{"compound": "orthorhombic zinc germanium nitride", "space_group": "Pna2_1", "system": "n-type conduction", "method": "r2SCAN + spin-orbit coupling", "maximum S²σ/τ at room temperature [×10¹⁰ W/(m K² s)]": 1.8, "maximum S²σ/τ at 600 K [×10¹⁰ W/(m K² s)]": 5.0, "maximum S²σ/τ at 900 K [×10¹⁰ W/(m K² s)]": 8.9}
{"compound": "In4AsP3", "space_group": "P-43m", "system": "free holes", "method": "HSE06 + spin-orbit coupling", "maximum S²σ/τ at room temperature [×10¹⁰ W/(m K² s)]": 10, "maximum S²σ/τ at 600 K [×10¹⁰ W/(m K² s)]": 35, "maximum S²σ/τ at 900 K [×10¹⁰ W/(m K² s)]": 69}